Simulation summary

| Formula | Space group | Method | Result |
|---|---|---|---|
| Al4 Ti5 W1 | P4/mmm, tetragonal | r²SCAN | mean Bader basin volume (Ti) 12.3 Å³; mean Bader basin volume (W) 23.7 Å³; mean Bader basin volume (Al) 18.9 Å³ |
| La2 Pt4 Sc1 Sn3 | P-4m2, tetragonal | r²SCAN | mean Bader basin volume (La) 23.2 Å³; mean Bader basin volume (Sc) 11.8 Å³; mean Bader basin volume (Pt) 27.0 Å³; mean Bader basin volume (Sn) 20.5 Å³ |
| In1 La2 Sn5 | Pbam, orthorhombic | r²SCAN | mean Bader basin volume (La) 23.1 Å³; mean Bader basin volume (In) 26.7 Å³; mean Bader basin volume (Sn) 29.5 Å³ |
| Cs2 H6 In1 K1 | Fm-3m, cubic | r²SCAN | mean Bader basin volume (Cs) 37.5 Å³; mean Bader basin volume (K) 21.2 Å³; mean Bader basin volume (In) 17.4 Å³; mean Bader basin volume (H) 13.1 Å³ |